{"compound": "Zr2ScBa2N3", "space_group": "P4/nmm, no. 129", "method": "DFT (r2SCAN)", "unit cell volume [Å³]": 432.6, "number of formula units Z": 2}
{"compound": "CsKNaYCl6", "space_group": "F-43m", "method": "DFT (LDA)", "volume of the unit cell [Å³]": 1106, "number of atoms in the cell": 40, "volume per atom [Å³]": 27.66}
{"compound": "NbAs (niobium arsenide)", "space_group": "I41md, no. 109", "method": "SevenNet-l3i5 (machine-learned potential)", "unit-cell volume (Z = 4) [Å³]": 142.8}
{"compound": "Al2Cu11Ba", "space_group": "Ibam, no. 72", "method": "DFT (r2SCAN)", "cell volume [Å³]": 809.2, "number of atoms in the cell": 56}
{"compound": "HgBaSi", "space_group": "P63/mmc, no. 194", "method": "DFT (r2SCAN)", "cell volume V [Å³]": 176.2, "number of formula units Z": 2}
{"compound": "NiCl3 (nickel trichloride)", "space_group": "P-1, no. 2", "method": "r2SCAN+rVV10", "conventional cell volume [Å³]": 165.9, "number of atoms in the cell": 8}
{"compound": "Tl3As2F9", "space_group": "P-3m1", "method": "DFT (r2SCAN)", "cell volume (Z = 1) [Å³]": 266.4}
{"compound": "Cd2CaSr", "space_group": "Amm2, no. 38", "method": "DFT-PBEsol", "unit-cell volume [Å³]": 250.4, "number of formula units Z": 2}
{"compound": "Li2CAs2", "space_group": "I4/mmm, no. 139", "method": "DFT-PBEsol", "unit cell volume (10 atoms) [Å³]": 262.5}
{"compound": "SnBrF", "space_group": "Pnma, no. 62", "method": "DFT (r2SCAN)", "cell volume (Z = 4) [Å³]": 327.4, "volume per atom [Å³]": 27.28}
{"compound": "TlAuI4", "space_group": "C2/m, no. 12", "method": "hybrid DFT (HSE06)", "conventional cell volume [Å³]": 548.6, "number of atoms in the cell": 12, "volume per atom [Å³]": 45.71}
{"compound": "Cu2CaAsSb", "space_group": "P3m1, no. 156", "method": "DFT (r2SCAN)", "conventional cell volume (5 atoms) [Å³]": 105.9}
{"compound": "zinc-blende SiGe", "space_group": "F-43m", "method": "DFT-PBEsol", "volume of the conventional unit cell [Å³]": 171.7, "number of formula units Z": 4}
{"compound": "SnHf2O5", "space_group": "P21/c, no. 14", "method": "hybrid DFT (HSE06)", "volume of the conventional unit cell (Z = 4) [Å³]": 445.4, "volume per atom [Å³]": 13.92}
{"compound": "CaSO4", "space_group": "Cmcm", "method": "DFT (r2SCAN)", "conventional cell volume (Z = 4) [Å³]": 331.7}
{"compound": "Zn2Ag4Ge", "space_group": "Cmmm, no. 65", "method": "hybrid DFT (HSE06)", "volume of the unit cell [Å³]": 247.8, "number of formula units Z": 2}